DFT results

cubic Ba2IrNiO6 (Fm-3m), +2% isotropic strain within the (001) plane
functional: DFT (r2SCAN)
lowest zone-center optical phonon frequency (negative if imaginary): 113.9 cm^-1

hexagonal LuCuO2 (P6_3/mmc)
functional: DFT (LDA)
lowest zone-center optical phonon frequency (negative if imaginary): 26.57 cm^-1

Sn4CGe3 (P3m1)
functional: PET-OMAD-S (machine-learned potential)
lowest zone-center optical phonon frequency (negative if imaginary): 31.22 cm^-1

tetragonal GdCuOSe (P4/nmm)
functional: DFT-PBEsol
lowest zone-center optical phonon frequency (negative if imaginary): 60.12 cm^-1

trigonal ordered W0.75Mo0.25Se0.5Te1.5 (P3m1)
functional: rVV10
lowest zone-center optical phonon frequency (negative if imaginary): 14.81 cm^-1

cubic Rb2NaCaF6 (Fm-3m), pressurized to 9 GPa
functional: HISS
lowest zone-center optical phonon frequency (negative if imaginary): -87.06 cm^-1

trigonal NaLiGeF6 (P312)
functional: DFT-PBEsol
lowest zone-center optical phonon frequency (negative if imaginary): 117.5 cm^-1
direction-averaged optical dielectric constant: 1.975
zero-frequency electronic refractive index (directional average): 1.405
birefringence (ne − no): -0.027

cubic ReRhCoSi (F-43m)
functional: DFT-PBEsol
lowest zone-center optical phonon frequency (negative if imaginary): -95.95 cm^-1

trigonal Cd3HgZn2Te6 (P3m1), pressurized to 1 GPa
functional: DFT-PBEsol
lowest zone-center optical phonon frequency (negative if imaginary): 16.36 cm^-1

tetragonal CuHg2AlS4 (I-42m), same cell size and shape as CuHg2AlSe4
functional: MACE-MPA-0 (machine-learned potential)
lowest zone-center optical phonon frequency (negative if imaginary): 28.58 cm^-1

tetragonal ordered CuIn0.5Ga0.5S2 (I-4), +1.5% uniaxial deformation along [110]
functional: DFT-PBEsol
lowest zone-center optical phonon frequency (negative if imaginary): 75.03 cm^-1

TiSi3C4 (P-4m2)
functional: PET-OMat-S (machine-learned potential)
lowest zone-center optical phonon frequency (negative if imaginary): 169.0 cm^-1
isotropic average of the lattice thermal conductivity tensor at 300 K: 113.5 W/m-K
lattice contribution to the thermal conductivity normal to the c axis at 300 K: 139.9 W/m-K
c-axis component of the lattice thermal conductivity tensor at 300 K: 60.78 W/m-K
κl,avg (300 K, no isotope scattering): 126.3 W/m-K

rhombohedral ordered Al0.2Ga0.8Sb0.6As0.4 (R3m)
functional: PET-OMat-S (machine-learned potential)
lowest zone-center optical phonon frequency (negative if imaginary): 34.45 cm^-1

rhombohedral Hf2CAl (R3m)
functional: MACE-MPA-0 (machine-learned potential)
lowest zone-center optical phonon frequency (negative if imaginary): 119.8 cm^-1

orthorhombic Ba3SnS4 (Pmm2), pressurized to 4 GPa
functional: DFT (r2SCAN)
lowest zone-center optical phonon frequency (negative if imaginary): 40.90 cm^-1
direction-averaged optical dielectric constant: 6.521
zero-frequency electronic refractive index (directional average): 2.554

orthorhombic HfZn5 (Cmmm)
functional: HISS
lowest zone-center optical phonon frequency (negative if imaginary): 93.71 cm^-1

orthorhombic TaAu (Cmme), pressurized to 10 GPa
functional: hybrid DFT (HSE06)
lowest zone-center optical phonon frequency (negative if imaginary): 51.26 cm^-1

orthorhombic SrLaCu (Cmcm)
functional: MACE-MPA-0 (machine-learned potential)
remark: doubtful: it relaxed to a cell whose proportions differ from the given one's by over 8%
lowest zone-center optical phonon frequency (negative if imaginary): 28.93 cm^-1

trigonal InAl3N3P (P3m1)
functional: hybrid DFT (HSE06)
lowest zone-center optical phonon frequency (negative if imaginary): 91.53 cm^-1

cubic AgCr4NiSe8 (F-43m)
functional: PET-OMat-S (machine-learned potential)
lowest zone-center optical phonon frequency (negative if imaginary): 83.53 cm^-1

tetragonal FeRh4ZnPb2 (P4/mmm)
functional: rVV10
lowest zone-center optical phonon frequency (negative if imaginary): 72.96 cm^-1

MgHg2ZnTe4 (R3m)
functional: DFT-PBEsol
lowest zone-center optical phonon frequency (negative if imaginary): 18.15 cm^-1

monoclinic Sc2TaC2 (C2/c)
functional: DFT-PBEsol
lowest zone-center optical phonon frequency (negative if imaginary): 142.1 cm^-1
λ: 0.221
electron mean free path at 300 K: 8.242 nm

Cd3Sn2SeTe4 (R3m)
functional: PET-OMat-S (machine-learned potential)
lowest zone-center optical phonon frequency (negative if imaginary): -32.48 cm^-1